First-principles data

Within r²SCAN, Li4Ca2MgSi2N6 (No. 12) is found to have a strongest Raman line of 601 cm-1, a strongest Raman line percent of area of 13, a strongest Raman line efficiency of 46 ×10⁻⁹ per cm per sr, a total Raman efficiency of 360 ×10⁻⁹ per cm per sr and a mean electronic permittivity of 4.44.
Within r²SCAN, Mg2InTaN4 (I-42m) is found to have a strongest Raman line of 563 cm-1, a strongest Raman line percent of area of 34, a strongest Raman line efficiency of 240 ×10⁻⁹ per cm per sr, a total Raman efficiency of 700 ×10⁻⁹ per cm per sr and a mean electronic permittivity of 5.28.
Cs3(NH3)4F3 (No. 220) was studied in r²SCAN, where its strongest Raman line equals 3323 cm-1, its strongest Raman line percent of area equals 48, its strongest Raman line efficiency equals 91 ×10⁻⁹ per cm per sr, its total Raman efficiency equals 190 ×10⁻⁹ per cm per sr and its mean electronic permittivity equals 2.33.
Within r²SCAN, orthorhombic LaInO3 is found to have a strongest Raman line of 383 cm-1, a strongest Raman line percent of area of 14, a strongest Raman line efficiency of 53 ×10⁻⁹ per cm per sr, a total Raman efficiency of 380 ×10⁻⁹ per cm per sr and a mean electronic permittivity of 4.48.
Within r²SCAN, Y11Nb3O24 (No. 1) is found to have a strongest Raman line of 783 cm-1, a strongest Raman line percent of area of 8, a strongest Raman line efficiency of 62 ×10⁻⁹ per cm per sr, a total Raman efficiency of 820 ×10⁻⁹ per cm per sr and a mean electronic permittivity of 4.27.
TlBiP2S6 (P21) was studied in r²SCAN, where its strongest Raman line equals 68 cm-1, its strongest Raman line percent of area equals 15, its strongest Raman line efficiency equals 2400 ×10⁻⁹ per cm per sr, its total Raman efficiency equals 16000 ×10⁻⁹ per cm per sr and its mean electronic permittivity equals 6.58.
Within r2SCAN+rVV10 and r2SCAN, In2SnSe5 (No. 1) is found to have a strongest Raman line of 148 cm-1, a strongest Raman line percent of area of 22, a strongest Raman line efficiency of 5500 ×10⁻⁹ per cm per sr, a total Raman efficiency of 25000 ×10⁻⁹ per cm per sr and a mean electronic permittivity of 6.63.
Within r²SCAN, ScAs3O9 (No. 9) is found to have a strongest Raman line of 977 cm-1, a strongest Raman line percent of area of 20, a strongest Raman line efficiency of 130 ×10⁻⁹ per cm per sr, a total Raman efficiency of 660 ×10⁻⁹ per cm per sr and a mean electronic permittivity of 3.01.
Within r2SCAN+rVV10 and r2SCAN, TiP2Se6 (No. 146) is found to have a strongest Raman line of 171 cm-1, a strongest Raman line percent of area of 27, a strongest Raman line efficiency of 5500 ×10⁻⁹ per cm per sr, a total Raman efficiency of 20000 ×10⁻⁹ per cm per sr and a mean electronic permittivity of 8.97.
LiInSe2 (Pna21) was studied in r2SCAN+rVV10 and r2SCAN, where its strongest Raman line equals 160 cm-1, its strongest Raman line percent of area equals 52, its strongest Raman line efficiency equals 1400 ×10⁻⁹ per cm per sr, its total Raman efficiency equals 2700 ×10⁻⁹ per cm per sr and its mean electronic permittivity equals 5.31.
Within r²SCAN, Sr6YSc(BO3)6 (No. 148) is found to have a strongest Raman line of 336 cm-1, a strongest Raman line percent of area of 13, a strongest Raman line efficiency of 15 ×10⁻⁹ per cm per sr, a total Raman efficiency of 120 ×10⁻⁹ per cm per sr and a mean electronic permittivity of 3.08.
Within r²SCAN, Sr2BiVO6 (Cmc21) is found to have a strongest Raman line of 845 cm-1, a strongest Raman line percent of area of 21, a strongest Raman line efficiency of 160 ×10⁻⁹ per cm per sr, a total Raman efficiency of 760 ×10⁻⁹ per cm per sr and a mean electronic permittivity of 3.64.